Simulation summary

According to r²SCAN, Li2CaHfF8 (I-4) has a largest Pockels coefficient of 0.82 pm/V, a largest n3r of 2.77 pm/V and a largest n3r over the permittivity along the field of 0.37 pm/V. At the r²SCAN level, GaAlP2 (P-4m2) shows a largest Pockels coefficient of 1.30 pm/V, a largest n3r of 31.4 pm/V and a largest n3r over the permittivity along the field of 3.00 pm/V. At the r²SCAN level, MgZn7O8 (P3m1) shows a largest Pockels coefficient of 3.71 pm/V, a largest n3r of 30.7 pm/V and a largest n3r over the permittivity along the field of 3.38 pm/V. At the r2SCAN and r2SCAN+rVV10 level, Ag4ZrSe4 (I-42m) shows a largest Pockels coefficient of 1.20 pm/V, a largest n3r of 21.8 pm/V and a largest n3r over the permittivity along the field of 2.52 pm/V.